DFT (r2SCAN) gives cubic titanium phosphide Ti4P3 in I-43d, cubic a convex hull distance ΔE_hull of 39 meV atom⁻¹, a cohesive energy (E_coh) of 5.37 eV per atom, a density of states at the Fermi level of 0.62 per eV per atom, a bare Sommerfeld coefficient of 10.22 mJ/(mol K²) and a ρ of 4.64 g/cm³. In experiments on it, the density is 4.615 g/cm³ (X-ray).
DFT (r2SCAN) gives NpCoBeP2 in I-4m2 a convex hull distance ΔE_hull of 65 meV atom⁻¹, a cohesive energy (E_coh) of 4.72 eV per atom, a density of states at the Fermi level of 0.50 per eV per atom, a bare Sommerfeld coefficient of 5.95 mJ/(mol K²), a ρ of 8.58 g/cm³ and a DFT+SOC formation energy of -0.774 eV per atom.
DFT (r2SCAN) predicts that CaNiIrGa2 in I-4m2 has a convex hull distance ΔE_hull of 26 meV atom⁻¹, a cohesive energy (E_coh) of 4.47 eV per atom, a density of states at the Fermi level of 0.42 per eV per atom, a bare Sommerfeld coefficient of 4.95 mJ/(mol K²), a ρ of 8.26 g/cm³ and a DFT+SOC formation energy of -0.558 eV per atom.
DFT (r2SCAN) gives tetragonal Co-Rh-Ga compound CoRh3Ga4 in P4/mmm, tetragonal a convex hull distance ΔE_hull of 1 meV atom⁻¹, a cohesive energy (E_coh) of 4.64 eV per atom, a density of states at the Fermi level of 0.25 per eV per atom, a bare Sommerfeld coefficient of 4.72 mJ/(mol K²) and a ρ of 10.23 g/cm³.
DFT (r2SCAN) gives orthorhombic ordered Ta0.75Nb0.25W in Pmmm, orthorhombic a convex hull distance ΔE_hull of 19 meV atom⁻¹, a cohesive energy (E_coh) of 7.85 eV per atom, a density of states at the Fermi level of 0.78 per eV per atom, a bare Sommerfeld coefficient of 3.68 mJ/(mol K²), a ρ of 16.93 g/cm³ and a DFT+SOC formation energy of -0.076 eV per atom.
DFT (r2SCAN) gives orthorhombic Sr-Mg-Ga compound Sr2MgGa3 in Fmmm, orthorhombic a convex hull distance ΔE_hull of 74 meV atom⁻¹, a cohesive energy (E_coh) of 2.72 eV per atom, a density of states at the Fermi level of 0.39 per eV per atom, a bare Sommerfeld coefficient of 5.52 mJ/(mol K²) and a ρ of 4.29 g/cm³.
r2SCAN+rVV10 gives rhombohedral thallium uranium vanadium selenide Tl3U3VSe8 in R-3m, rhombohedral a convex hull distance ΔE_hull of 42 meV atom⁻¹, a cohesive energy (E_coh) of 4.60 eV per atom, a density of states at the Fermi level of 0.24 per eV per atom, a bare Sommerfeld coefficient of 8.5 mJ/(mol K²), a ρ of 7.47 g/cm³ and a DFT+SOC formation energy of -1.125 eV per atom.
DFT (r2SCAN) gives Hf2VGe2 in P4/mbm a convex hull distance ΔE_hull of 47 meV atom⁻¹, a cohesive energy (E_coh) of 5.69 eV per atom, a density of states at the Fermi level of 0.48 per eV per atom, a bare Sommerfeld coefficient of 5.65 mJ/(mol K²), a ρ of 10.61 g/cm³ and a DFT+SOC formation energy of -0.659 eV per atom.
DFT (r2SCAN) gives monoclinic barium nickel carbide Ba3NiC4 in C2/m, monoclinic a convex hull distance ΔE_hull of 19 meV atom⁻¹, a cohesive energy (E_coh) of 5.31 eV per atom, a density of states at the Fermi level of 0.42 per eV per atom, a bare Sommerfeld coefficient of 7.92 mJ/(mol K²) and a ρ of 5.11 g/cm³.
DFT (r2SCAN) gives orthorhombic Cs-Au-Tl compound Cs2Au3Tl in Pmma, orthorhombic a convex hull distance ΔE_hull of 0.0 meV atom⁻¹, a cohesive energy (E_coh) of 2.62 eV per atom, a density of states at the Fermi level of 0.06 per eV per atom, a bare Sommerfeld coefficient of 0.90 mJ/(mol K²), a ρ of 9.26 g/cm³ and a DFT+SOC formation energy of -0.326 eV per atom.
DFT (r2SCAN) predicts that Pd7AlP2Te2 in I4/mmm has a convex hull distance ΔE_hull of 52 meV atom⁻¹, a cohesive energy (E_coh) of 4.14 eV per atom, a density of states at the Fermi level of 0.27 per eV per atom, a bare Sommerfeld coefficient of 7.7 mJ/(mol K²), a ρ of 8.38 g/cm³ and a DFT+SOC formation energy of -0.507 eV per atom.
DFT (r2SCAN) predicts that trigonal manganese gallium silicide Mn2Ga2Si in P-3m1, trigonal has a convex hull distance ΔE_hull of 112 meV atom⁻¹, a cohesive energy (E_coh) of 3.50 eV per atom, a density of states at the Fermi level of 0.42 per eV per atom, a bare Sommerfeld coefficient of 4.90 mJ/(mol K²) and a ρ of 6.39 g/cm³.